First-principles data

| compound | symmetry | method | result |
|---|---|---|---|
| CsOsF6 | R-3m | r²SCAN | calculated minimum direct band gap 2.29 eV; calculated Eg^SOC 1.84 eV |
| Ba2AuP3 | P2_1/c | r2SCAN+rVV10 shifted to the HSE06 gap | calculated absorption onset relative to the band gap 0.14 eV; direct absorption onset at α = 10 μm⁻¹ 1.50 eV; α_dir(589 nm) 34 per μm; ideal PCE at 0.5 μm absorber thickness (direct transitions only) 25.5 % |